According to r2SCAN+rVV10, Cd3MnSe4 in P-43m, cubic has an energy above hull of 12 meV/atom, a cohesive energy of 3.05 eV/atom and a density of 5.35 g/cm³.

At the SevenNet-l3i5 (machine-learned potential) level, Ca4Ag3Ge in R-3m, rhombohedral (uniaxial strain ∥ [11-20]: -1.6%) shows a volume of 25 Å³ per atom.